Na$_2$PtS$_2$ in Cmc2$_1$, conduction-band electrons
functional: r²SCAN with spin–orbit coupling
Seebeck coefficient α for a doping density of 1e+18/cm³ at 300 K: -587 μV K⁻¹
Seebeck coefficient α for a doping density of 1e+19/cm³ at 300 K: -390 μV K⁻¹
Seebeck coefficient α for a doping density of 1e+20/cm³ at 300 K: -202 μV K⁻¹
Seebeck coefficient α for a doping density of 1e+21/cm³ at 300 K: -64 μV K⁻¹

Ag$_2$AuAlF$_6$ in C2/m
functional: r2SCAN
electron–LO-phonon coupling constant α$_e$: 3.07
e⁻ polaron binding energy: 116 meV
electron effective mass including polaronic renormalisation: 2.2 m₀
Fröhlich coupling constant α for holes: 5.25
hole-polaron binding energy E$_b$: 209 meV
effective longitudinal optical phonon frequency: 38 meV

LaNiIrGa$_2$ in I-4m2
functional: r2SCAN
g(E$_F$): 0.67 per eV per atom

FrInPb in P4/nmm
functional: r2SCAN
mean imaginary dielectric constant ε₂ due to interband transitions at wavelengths of 800 to 2500 nm: 10

Ac$_2$MnNpO$_8$ in P-1
functional: HSE06
calculated direct band gap: 2.43 eV
calculated band gap with SOC: 2.33 eV

Zr$_8$C$_3$N$_4$ in C2/m
functional: r2SCAN
K$_0$: 227 GPa

Rh4Pt2Sn2B in I4/mmm
functional: r2SCAN
Rh 4d partial density of states at the Fermi level per eV per Rh atom: 1.01
Pt 5d partial density of states at the Fermi level per eV per Pt atom: 0.64
Sn 5s partial density of states at the Fermi level per eV per Sn atom: 0.003
Sn 5p partial density of states at the Fermi level per eV per Sn atom: 0.017
B 2p partial density of states at the Fermi level per eV per B atom: 0.009

Sr$_2$RhIrIn$_4$ in Amm2
functional: r2SCAN
g(E$_F$): 0.49 per eV per atom